r2SCAN+rVV10, from the Fermi surface gives Pb2Al6Mg3C5 (P-3m1, No. 164) a mean plasma frequency of 5.08 eV.
PBE+D3 predicts that AlGaAs2 (P3m1, No. 156) has a volume of 23.2 Å³ per atom.
r2SCAN+rVV10 gives FeRbTe2 (F222, No. 22) a volume of 33.5 Å³ per atom.
r²SCAN gives CrBeF3 (Pm-3m, No. 221) a calculated band gap of 0.00 eV.
r²SCAN gives Mn2Mg2KAs3 (P4mm, No. 99) a density of 3.68 g/cm³, an energy above competing phases of 28 meV/atom and a cohesive energy of 3.08 eV/atom.
r²SCAN gives Eu2AgAuSb2 (P-6m2) a bulk modulus of 53 GPa.
PBE+U linear response, Monte Carlo predicts that VCaHO2 (P4/mmm, No. 123) (transition: Néel) has a Néel temperature by linear response of 429 K.
HSE gives Ni2(BO3)(NO3) (R32) a narrowing of the HSE06 gap on aligning the spins of 0.56 eV and a HSE06 gap with parallel spins of 2.52 eV.
r²SCAN predicts that InIr2Mg (Fm-3m, No. 225) has a calculated band gap of 0.00 eV.
r²SCAN predicts that CrLuSeS (Cm, No. 8) has a formation energy of -1.41 eV per atom.
r²SCAN predicts that PtRbCsCl6 (F-43m, No. 216) (remark: doubtful: it includes the strain energy of another functional's geometry) has an energy of mixing from Rb2PtCl6 and Cs2PtCl6 in the Fm-3m structure of 3.260 meV/atom.
r2SCAN+rVV10 predicts that SnBa2I6 (P31m, No. 157) has a density of 5.42 g/cm³ and a cohesive energy of 3.40 eV/atom.